Computed values

| crystal | space group | case | method | remark | result |
|---|---|---|---|---|---|
| Sc4Au5Al | P4/mmm | - | DFT-r2SCAN | - | imaginary dielectric function ε_2 (interband only) at 3 eV 8.1; imaginary dielectric function ε_2 (interband only) at 5 eV 7.8 |
| Ta₂OsAl₃ | P6₃/mmc, #194 | (101̄0) slab | DFT-PBEsol | - | workfunction 4.1 eV |
| C6H6N2O5 | P21/c | at 4 GPa | HSE06+D3 | - | computed minimum direct band gap 4.271 eV |
| strontium metaniobate | C2/m, #12 | - | DFT-r2SCAN | - | single-crystal elastic constant C46 15.2 GPa |
| SrPd₂Zn₅ | Immm, #71 | - | DFT-r2SCAN | - | EFG tensor eigenvalue V_zz for Sr 5.65 ×10²¹ V/m²; asymmetry parameter of the electric field gradient at Sr 0.36; magnitude of C_Q(Sr) 41.7 MHz; highest Sr NQR frequency 6.87 MHz; EFG tensor eigenvalue V_zz for Pd 2.05 ×10²¹ V/m²; asymmetry parameter of the electric field gradient at Pd 0.32 |
| AgZn₂InPo₄ | I4̄2m, #121 | - | RPBE | relaxed again to a volume 10% larger than its try's | adsorption energy of atomic carbon at the GGA-RPBE level 5.09 eV |
| zincblende gallium(III) arsenide | F4̄3m, #216 | Bi_Ga | r²SCAN with HSE06 band edges | further charges may be stable | ZPL energy for hole capture by the 0 charge state 0.74 eV; structural relaxation energy after a defect of charge 0 captures a hole 0.19 eV; avg. phonon energy (h⁺ capture at q = 0) 23 meV; HR factor S, lower limit (h⁺ capture, charge state 0) 8.4; classical activation energy for non-radiative capture of a hole by the defect with charge 0 0.39 eV; emission peak energy for radiative hole capture in charge state 0 0.55 eV |
| BiSb3Te6 | Cm | Bi vacancy | r²SCAN+rVV10 with HSE06 band edges | - | E(-1/0) - E_VBM 0.00 eV; E_CBM - E(-1/0) 0.52 eV; E(-2/-1) - E_VBM 0.00 eV; E_CBM - E(-2/-1) 0.51 eV; E(-3/-2) - E_VBM 0.01 eV; E_CBM - E(-3/-2) 0.51 eV |
| LaMoMnSi2 | I-4m2 | - | DFT-r2SCAN | - | 3d orbital population per Mn atom (occupied states) 5.6; occupied Mn 3d band centre relative to E_F -2.68 eV; 3p orbital population per Si atom (occupied states) 3.0; occupied Si 3p band centre relative to E_F -2.95 eV |
| LaAgSn | P6₃mc, #186 | - | DFT-r2SCAN | - | mean density of states in a window of roughly ±0.2 eV centred on E_F 0.163 states/eV per atom |
| YPd₁₅Sb₄ | P4/mmm, #123 | - | DFT-r2SCAN | - | average volume of yttrium atoms by Bader partitioning 13.1 Å³; average volume of palladium atoms by Bader partitioning 16.4 Å³; average volume of antimony atoms by Bader partitioning 17.4 Å³ |
| FrAgSnCl₂F₄ | C2, #5 | - | r²SCAN+rVV10 | - | electron effective mass m* 0.58 m₀ |
| gadolinium pyrosilicate | P2₁/c, #14 | - | DFT-HSE06 | - | computed minimum direct band gap 6.57 eV |
| Pb₃SeTe₂ | Immm, #71 | ε_biax = -1% in the (001) plane | DFT-PBEsol | - | computed energy band gap 0.3 eV |
| CsMg₃CdP₃ | Pmm2, #25 | - | r²SCAN+D3(BJ) | - | reciprocal of the direction-averaged inverse hole effective mass 1.389 m₀ |
| VMn₃Pd₁₂ | P4/mmm, #123 | - | DFT-r2SCAN | - | intraband plasma frequency 4.02 eV; RMS Fermi velocity 3.36 ×10⁵ m/s; product of electrical resistivity ρ and carrier mean free path λ 12.5 ×10⁻¹⁶ Ω m²; smallest principal plasma frequency 3.26 eV; largest principal value of ω_p 4.35 eV; ρλ product along the best axis 10.5 ×10⁻¹⁶ Ω m² |
| Ba₄Mn₂O₇ | Cmce, #64 | - | r²SCAN+U | - | energy separation to the next valence band of the same spin 0.21 eV |
| C₂₀H₂₂CuO₄ | P1̄, #2 | - | r²SCAN+rVV10 | - | EFG tensor eigenvalue V_zz for Cu -6.11 ×10²¹ V/m²; asymmetry parameter of the electric field gradient at Cu 0.87; magnitude of C_Q(Cu) 32.5 MHz; highest Cu NQR frequency 18.2 MHz |
| RaU₂O₇ | I4₁/amd, #141 | - | DFT-r2SCAN | - | valence-band hole effective mass within the ab plane 5.7 m₀ |
| Ti₃InN | Cmcm, #63 | - | DFT-r2SCAN | - | square root of the a-axis mean-square displacement of N at 298 K 0.063 Å; rms displacement of N along the b axis at 298 K 0.073 Å; root-mean-square displacement of nitrogen along the c axis at 298 K 0.068 Å |
| InP2S6 | R3 | - | r²SCAN+rVV10 | - | vibrational free energy F_vib at T = 50 K 45 meV atom⁻¹; vibrational free energy F_vib at T = 100 K 42 meV atom⁻¹; vibrational free energy F_vib at T = 200 K 26 meV atom⁻¹; vibrational free energy F_vib at T = 298 K 0.0 meV atom⁻¹; vibrational free energy F_vib at T = 600 K -117 meV atom⁻¹; vibrational free energy F_vib at T = 1000 K -331 meV atom⁻¹ |
| NaCaHf₂Ta₄O₁₂ | Pmmm, #47 | - | r²SCANh | - | net magnetization 0.0 μB/atom |
| Pr₅GeSi₂ | I4/mcm, #140 | - | DFT-r2SCAN | - | 5d orbital population per Pr atom (occupied states) 2.2; occupied Pr 5d band centre relative to E_F -1.55 eV; 4s orbital population per Ge atom (occupied states) 1.4; occupied Ge 4s band centre relative to E_F -8.05 eV; 4p orbital population per Ge atom (occupied states) 3.1; occupied Ge 4p band centre relative to E_F -1.87 eV |
| C₃H₃F₃LiNO₃S | P2₁/c, #14 | - | r²SCAN+rVV10 | - | shear modulus 7.1 GPa; E 18.1 GPa; negative ratio of transverse to axial strain 0.27; ρ 1.87 g/cc; bulk modulus B 12.6 GPa; universal anisotropic index 0.57 |